Calculations on Cr2ScN2 (R-3m) with DFT (r2SCAN) yield a cell volume (hexagonal axes) of 166.8 Å³ and a number of atoms in the cell of 15.
Calculations on SrRuO3 (Pnma) with DFT (r2SCAN) yield a cell volume (Z = 4) of 242.6 Å³.